{"compound": "GaAl₄AsSb₄", "space_group": "R3m, No. 160", "method": "HSE06", "conventional cell volume (hexagonal axes) [Å³]": 842.2, "number of formula units Z": 3}
{"compound": "ZrAgCu4", "space_group": "F-43m", "method": "LDA", "conventional cell volume [Å³]": 318.2, "number of formula units Z": 4}
{"compound": "CuVP₂O₈", "space_group": "P2₁/m, No. 11", "method": "PBE+U", "conventional cell volume [Å³]": 293.5, "number of formula units Z": 2, "volume per atom [Å³]": 12.23}
{"compound": "Li2AgBiSe3", "space_group": "R3m", "method": "r²SCAN+rVV10", "conventional cell volume (hexagonal axes, 21 atoms) [Å³]": 469.4}
{"compound": "Cs₂MoTlF₆", "space_group": "Fm3̄m, No. 225", "method": "PET-OMat-S (machine-learned potential)", "conventional cell volume (Z = 4) [Å³]": 884.1}
{"compound": "rhombohedral LaCuO₃", "method": "HSEsol", "conventional cell volume (hexagonal axes) [Å³]": 331.9, "number of formula units Z": 6}
{"compound": "Ti₃MoAl₂", "space_group": "Cmmm, No. 65", "method": "r²SCAN", "conventional cell volume [Å³]": 191.4, "number of atoms in the cell": 12, "volume per atom [Å³]": 15.95}
{"compound": "In₂SbAs", "space_group": "P4̄m2, No. 115", "method": "GGA-PBEsol", "conventional cell volume [Å³]": 125.6, "number of formula units Z": 1, "volume per atom [Å³]": 31.39}
{"compound": "Ti₄Ta₄CN₇", "space_group": "Amm2, No. 38", "method": "MACE-MPA-0 (machine-learned potential)", "conventional cell volume [Å³]": 325.7, "number of atoms in the cell": 32, "volume per atom [Å³]": 10.18}
{"compound": "BaLaAgTe3", "space_group": "Cmcm", "method": "r²SCAN+rVV10", "conventional cell volume (24 atoms) [Å³]": 819.6}
{"compound": "NaCaIrH6", "space_group": "F-43m", "method": "r²SCAN", "conventional cell volume (Z = 4) [Å³]": 369.4}
{"compound": "Sc₅As₄Se", "space_group": "Immm, No. 71", "method": "r²SCAN", "conventional cell volume (20 atoms) [Å³]": 409.4, "volume per atom [Å³]": 20.47}
{"compound": "Hf₆AlC₇", "space_group": "R3̄m, No. 166", "method": "GGA-PBE", "conventional cell volume (hexagonal axes) [Å³]": 513.0, "number of atoms in the cell": 42}
{"compound": "ScMoRu₂", "space_group": "Fm3̄m, No. 225", "method": "r²SCAN", "conventional cell volume [Å³]": 245.0, "number of formula units Z": 4}
{"compound": "gamma-nickel orthosilicate", "method": "HSE06", "conventional cell volume [Å³]": 520.8, "number of atoms in the cell": 56}
{"compound": "tetragonal scheelite bismuth vanadate", "method": "SevenNet-0+D3(BJ) (machine-learned potential)", "conventional cell volume [Å³]": 308.9, "number of formula units Z": 4}
{"compound": "Mn₅S₄Se", "space_group": "R3m, No. 160", "method": "GGA-PBE", "conventional cell volume (hexagonal axes, 30 atoms) [Å³]": 703.9}
{"compound": "Ta₂TiGe₃C₆", "space_group": "P3m1, No. 156", "method": "r²SCAN", "conventional cell volume [Å³]": 155.3, "number of atoms in the cell": 12}
{"compound": "CaCoSi", "space_group": "P4/nmm", "method": "r²SCAN", "conventional cell volume (6 atoms) [Å³]": 114.8}
{"compound": "RbCr₂F₆", "space_group": "C2/c, No. 15", "method": "r²SCAN+U", "conventional cell volume [Å³]": 559.4, "number of formula units Z": 4}
{"compound": "K2CuVS4", "space_group": "Fddd", "method": "SevenNet-l3i5 (machine-learned potential)", "conventional cell volume [Å³]": 1639, "number of atoms in the cell": 64}
{"compound": "Ca₂Ni₃Ga", "space_group": "R3̄m, No. 166", "method": "SevenNet-l3i5 (machine-learned potential)", "conventional cell volume (hexagonal axes, Z = 3) [Å³]": 293.2}
{"compound": "CaMg₅GaSn", "space_group": "C2/c, No. 15", "method": "r²SCAN", "conventional cell volume (Z = 4) [Å³]": 779.4}
{"compound": "TiSiO4", "space_group": "I-4", "method": "GGA-PBEsol", "conventional cell volume [Å³]": 247.2, "number of atoms in the cell": 12}